{"compound": "zinc-blende gallium(III) phosphide", "space_group": "F-43m, no. 216", "method": "HSE06", "volume of the unit cell (Z = 4) [Å³]": 163.4}
{"compound": "KBi₂ intermetallic", "space_group": "Fd-3m, no. 227", "method": "PET-OMat-S (machine-learned potential)", "volume of the unit cell (Z = 8) [Å³]": 883.6}
{"compound": "Pt₅Cu₇ intermetallic", "space_group": "C2/m, no. 12", "method": "PET-OMat-S (machine-learned potential)", "cell volume (24 atoms) [Å³]": 325.7}
{"compound": "Fe₂PtCo intermetallic", "space_group": "I4/mmm, no. 139", "method": "SevenNet-0 (machine-learned potential)", "volume of the conventional unit cell (Z = 2) [Å³]": 99.78}
{"compound": "SrCaO2", "space_group": "P4/mmm", "method": "PET-OMat-S+D3(BJ) (machine-learned potential)", "cell volume V [Å³]": 62.32, "number of atoms in the cell": 4}
{"compound": "C₁₈H₁₀S₄", "space_group": "P-1, no. 2", "method": "r2SCAN+D3(BJ)", "unit cell volume [Å³]": 384.8, "number of formula units Z": 1}
{"compound": "C40 TaSi2", "space_group": "P6422", "method": "MACE-MPA-0 (machine-learned potential)", "volume of the unit cell [Å³]": 130.1, "number of atoms in the cell": 9}
{"compound": "CrN (chromium mononitride)", "space_group": "I4/mmm, no. 139", "method": "r2SCAN", "conventional cell volume [Å³]": 35.99, "number of atoms in the cell": 4}